Computed values

- tetragonal Ag5Cl8Mn [I-4, #82]: r2SCAN+U+rVV10 mean Bader charge (Ag) 0.67 e, mean Bader charge (Mn) 1.45 e, mean Bader charge (Cl) -0.60 e
- rhombohedral RhRu2Y4 [R-3m, #166]: DFT (r2SCAN) states at the Fermi level 0.62 per eV per atom
- film of crystalline W3MoC4 on a-ZrO2, interfacial oxygen 2 nm⁻²: r2SCAN with HSE06 band edges (remark: a learned potential made the glass; doubtful) hole barrier 3.358 eV
- MnPdO4 [C2/m], at 300 K: r2SCAN+U+rVV10 lattice thermal conductivity 120 W/(m K), isotopically pure lattice thermal conductivity 130 W/(m K), lattice thermal conductivity in 100 nm grains 51 W/(m K), lattice thermal diffusivity 45 mm²/s, isochoric heat capacity 2.66 MJ/(m³ K), heat capacity weighted anharmonic linewidth percent of frequency 0.27
- monoclinic CKN7 [P2_1/c, #14]: DFT (r2SCAN) isochoric specific heat at 298 K 0.854 J/(g K)
- orthorhombic B3Cu2Ir3Ru [Amm2, #38]: DFT (r2SCAN) formation energy -0.2 eV/atom
- monoclinic InNbO4 [C2/m, #12], (110)-oriented surface, top layer O, then O and In: DFT (r2SCAN) outer atoms move out from slab middle (O) -0.15 Å
- amorphous hafnium lanthanum silicon aluminum oxynitride (Hf0.58La0.23Si0.14Al0.05O0.744N0.744): r2SCAN+rVV10 (remark: a learned potential made the glass; this method failed its lab check; its conductivities tend to be low) Allen-Feldman thermal conductivity (600 K) 0.823 W/(m K)
- Sr2O5I [C2]: DFT-PBEsol lowest optical phonon at the zone centre (negative if imaginary) 114.1 cm⁻¹
- tetragonal MoSnW [I4/mmm, #139], ε_biax = +1% in the (001) plane: DFT-PBEsol lowest optical phonon at the zone centre (negative if imaginary) 61.49 cm⁻¹
- tetragonal F5NaOY2 [I-4m2, #119], (001)-oriented surface: DFT (r2SCAN) surface ionization energy 5.0 eV
- monolayer AlOCl stacked on monolayer HfS3: r2SCAN+rVV10 binding energy 12.9 meV/Å², spacing 3.37 Å, interface dipole -0.0470 eV
- tetragonal Ga11Ti4Zn [P4mm, #99]: DFT (r2SCAN) states at the Fermi level 0.27 per eV per atom
- Cs2MnPo2 [Ibam]: r2SCAN+rVV10 electron mass (along c) 0.27 m_e, electron mass (along a) 0.29 m_e, electron mass (along b) 0.30 m_e
- rhombohedral AgBa2FO2 [R-3m, #166]: DFT (r2SCAN) electron density of states mass 1.8 m_e, effective density of conduction states at 300 K 6.1e+19 per cm³, distance to the next conduction band 1.64 eV, hole mass 6.9 m_e, hole density of states mass 18 m_e, effective density of valence states at 300 K 2e+21 per cm³
- La2MoC2 [P42/mnm]: DFT (r2SCAN) reflectance (450 nm) 46 %, reflectance (550 nm) 51 %, reflectance (633 nm) 52 %, reflectance (650 nm) 52 %